First-principles data

1. AuSnSr in Cmcm, no. 63: DFT (PBEsol) unit-cell volume (12 atoms) 316.4 Å³, volume per atom 26.37 Å³
2. B2 AlIr in Pm-3m, no. 221: PET-OMATPES (a learned potential that was trained on r2SCAN), at its own relaxed structure and not DFT's unit-cell volume (Z = 1) 26.86 Å³
3. L12 Co3Ta: r2SCAN meta-GGA unit-cell volume (Z = 1) 47.40 Å³
4. Ge2N4Si in Pm, no. 6: MACE-MPA-0 (machine-learned potential) unit-cell volume 167.3 Å³, number of formula units Z 2
5. FeTi4S8 in C2/m: r2SCAN meta-GGA unit-cell volume (26 atoms) 468.8 Å³
6. ζ-Nb2O5: DFT (PBEsol) unit-cell volume (28 atoms) 336.0 Å³
7. AlF12Rb3Sc2 in P-1, no. 2: r2SCAN meta-GGA unit-cell volume (Z = 2) 601.6 Å³
8. Cu6Si in R-3m, no. 166: DFT-LDA unit-cell volume (hexagonal axes) 232.8 Å³, number of formula units Z 3
9. La2W2C3 in C2/m: optPBE-vdW unit-cell volume 234.0 Å³, number of formula units Z 2
10. TaTi3CN in Cm: PET-OMat-S (machine-learned potential) unit-cell volume 157.5 Å³, number of formula units Z 2
11. Mg2MnO6W in R3, no. 146: r2SCAN meta-GGA unit-cell volume (hexagonal axes, 30 atoms) 323.4 Å³, volume per atom 10.78 Å³
12. B2FeTa2 in P4/mbm, no. 127: r2SCAN meta-GGA unit-cell volume 112.6 Å³, number of atoms in the cell 10
13. TaTi2W3 in P3m1, no. 156: EAM (force field) unit-cell volume (Z = 1) 101.6 Å³
14. GaSe2 in P-1, no. 2: r2SCAN+rVV10 unit-cell volume (Z = 2) 155.2 Å³
15. Ca2SeTe in R3m, no. 160: PET-OMat-S+D3(BJ) (machine-learned potential) unit-cell volume (hexagonal axes) 461.7 Å³, number of formula units Z 3
16. AgGeNi2 in Fm-3m, no. 225: DFT-LDA unit-cell volume 198.3 Å³, number of atoms in the cell 16, volume per atom 12.39 Å³